Simulation summary

According to r2SCAN meta-GGA, AlCOY (space group P63mc, no. 186) (for T = 300 K) has a frequency at which the normalised accumulated lattice thermal conductivity reaches 50% of 88 cm^-1 and a frequency at which the normalised accumulated lattice thermal conductivity reaches 90% of 228 cm^-1.
According to r2SCAN meta-GGA, MnSSe4Zn4 (space group Imm2, no. 44) (for T = 300 K) has a frequency at which the normalised accumulated lattice thermal conductivity reaches 50% of 38 cm^-1 and a frequency at which the normalised accumulated lattice thermal conductivity reaches 90% of 94 cm^-1.
At the r2SCAN+U level, GaMoO4 (space group I41md, no. 109) (for T = 300 K) shows a frequency at which the normalised accumulated lattice thermal conductivity reaches 50% of 84 cm^-1 and a frequency at which the normalised accumulated lattice thermal conductivity reaches 90% of 225 cm^-1.
According to r2SCAN+rVV10, ZnWO4 (space group C2/c) (at 600 K) has a frequency at which the normalised accumulated lattice thermal conductivity reaches 50% of 55 cm^-1 and a frequency at which the normalised accumulated lattice thermal conductivity reaches 90% of 299 cm^-1.
According to r2SCAN meta-GGA, O3Sr2Zn (space group Pnma, no. 62) (for T = 300 K) has a frequency at which the normalised accumulated lattice thermal conductivity reaches 50% of 58 cm^-1 and a frequency at which the normalised accumulated lattice thermal conductivity reaches 90% of 168 cm^-1.
At the r2SCAN+rVV10 level, K3PaPb2S6 (space group C2/m, no. 12) (for T = 300 K) shows a frequency at which the normalised accumulated lattice thermal conductivity reaches 50% of 30 cm^-1 and a frequency at which the normalised accumulated lattice thermal conductivity reaches 90% of 127 cm^-1.
According to r2SCAN meta-GGA, SrRuN3 (space group P2/m) (at 300 K) has a frequency at which the normalised accumulated lattice thermal conductivity reaches 50% of 57 cm^-1 and a frequency at which the normalised accumulated lattice thermal conductivity reaches 90% of 158 cm^-1.
According to r2SCAN+rVV10, Rb3Sc3HfSe8 (space group R-3m) (at 300 K) has a frequency at which the normalised accumulated lattice thermal conductivity reaches 50% of 35 cm^-1 and a frequency at which the normalised accumulated lattice thermal conductivity reaches 90% of 165 cm^-1.
At the r2SCAN meta-GGA level, OsSbTe (space group P21/c, no. 14) (for T = 600 K) shows a frequency at which the normalised accumulated lattice thermal conductivity reaches 50% of 71 cm^-1 and a frequency at which the normalised accumulated lattice thermal conductivity reaches 90% of 134 cm^-1.
According to r2SCAN meta-GGA, MAX-phase niobium gallium carbide (for T = 600 K) has a frequency at which the normalised accumulated lattice thermal conductivity reaches 50% of 84 cm^-1 and a frequency at which the normalised accumulated lattice thermal conductivity reaches 90% of 213 cm^-1.
At the r2SCAN+U level, LaCrTeO6 (space group P-31c) (at 300 K) shows a frequency at which the normalised accumulated lattice thermal conductivity reaches 50% of 72 cm^-1 and a frequency at which the normalised accumulated lattice thermal conductivity reaches 90% of 296 cm^-1.
According to r2SCAN meta-GGA, Bi2MgO6Sn (space group R3, no. 146) (for T = 300 K) has a frequency at which the normalised accumulated lattice thermal conductivity reaches 50% of 41 cm^-1 and a frequency at which the normalised accumulated lattice thermal conductivity reaches 90% of 89 cm^-1.
At the r2SCAN+rVV10 level, chromium germanium telluride (space group R-3, no. 148) (for T = 600 K) shows a frequency at which the normalised accumulated lattice thermal conductivity reaches 50% of 38 cm^-1 and a frequency at which the normalised accumulated lattice thermal conductivity reaches 90% of 68 cm^-1.
At the r2SCAN+rVV10 level, Hf3S8Sr2 (space group C2/m, no. 12) (for T = 600 K) shows a frequency at which the normalised accumulated lattice thermal conductivity reaches 50% of 34 cm^-1 and a frequency at which the normalised accumulated lattice thermal conductivity reaches 90% of 104 cm^-1.
At the r2SCAN+rVV10 level, pyrophyllite dehydroxylate (Al2O11Si4) (for T = 300 K) shows a frequency at which the normalised accumulated lattice thermal conductivity reaches 50% of 140 cm^-1 and a frequency at which the normalised accumulated lattice thermal conductivity reaches 90% of 365 cm^-1.
According to r2SCAN meta-GGA, Ca2LaRuO6 (space group P-1) (at 300 K) has a frequency at which the normalised accumulated lattice thermal conductivity reaches 50% of 54 cm^-1 and a frequency at which the normalised accumulated lattice thermal conductivity reaches 90% of 184 cm^-1.